Task: estimate the r²SCAN result for ordered RhSb₀.₅As₀.₅ (Pmn2₁, No. 31).
Answer: elastic constant (C44) 81.6 GPa, elastic constant (C55) 74.6 GPa and elastic constant (C66) 76.7 GPa

Task: estimate the PBEsol+DMFT result for Ca₂NiRh (Immm, No. 71).
Answer: largest lasting moment of a d shell in the paramagnet 0.135 μB, largest instantaneous moment of a d shell 0.924 μB and mass enhancement of the quasiparticles 1.273

Q: What does HSE give for a Se interstitial (Seᵢ) in AgBi₂Se₃Cl (P2₁/m, No. 11) (remark: further charges may be stable)?
A: The transition level above valence band (+2/0) is 0.35 eV and the transition level below conduction band (+2/0) is 0.75 eV.

Task: estimate the r²SCAN result for φ-Mn₃Al₁₀.
Answer: bulk modulus 102 GPa

Q: What does r2SCAN+rVV10 give for WAsS (R3̄m, No. 166)?
A: The shear modulus is 40 GPa and the Young's modulus is 101 GPa.

Task: estimate the r²SCAN result for VPd₁₂Cu₃ (P4/mmm, No. 123).
Answer: net magnetic moment 0.00 μB per atom

Task: estimate the spin-polarised G0W0@r2SCAN (with PBEsol+U's spin-orbit coupling added) result for MgCrVO₄ (Imma, No. 74) (start: r²SCAN).
Answer: splitting of the conduction edge between the spins by G0W0 from r2SCAN with spin-orbit coupling 1.00 eV and margin from the conduction edge up to the lowest empty d level by G0W0 from r2SCAN with spin-orbit coupling 0.00 eV

Task: estimate the r²SCAN result for BaNdGaO₄ (P2₁2₁2₁, No. 19) (temperature: 600 K).
Answer: lattice thermal conductivity within one 100 nm grain (a) 1.5 W/(m K), lattice thermal conductivity within one 100 nm grain (b) 1.4 W/(m K) and lattice thermal conductivity within one 100 nm grain (c) 1.5 W/(m K)

Task: estimate the r2SCAN with HSE06 band edges result for a P atom occupying a S lattice site (P_{S}) in 8H-ZnS (P6₃mc, No. 186) (Wyckoff position 2b at (1/3, 2/3, 0.22)).
Answer: transition level above valence band (0/-1) 1.09 eV and transition level below conduction band (0/-1) 2.30 eV
Experimentally, ZnS (phase not stated) has a defect level above the valence band of 550 meV, or 0.55 eV (for P, acceptor).

Q: What does r2SCAN+rVV10 give for AgInSnSe₄ (I4̄, No. 82)?
A: The density is 5.59 g/cm³, the energy above competing phases is 5 meV/atom and the cohesive energy is 3.32 eV/atom.

Q: What does r²SCAN give for Ti₂V (Cmmm, No. 65)?
A: The shear modulus is 39.0 GPa, the Young's modulus is 104 GPa, the Poisson ratio is 0.34, the density is 4.90 g/cm³, the hydrostatic bulk modulus is 106 GPa and the universal anisotropy index is 0.44.

Q: What does r²SCAN give for Cu₃Zn₄Al (C2/m, No. 12)?
A: The colour CIELAB (L*) is 86, the colour CIELAB (a*) is -1, the colour CIELAB (b*) is -2 and the colour CIELAB (C*) is 2.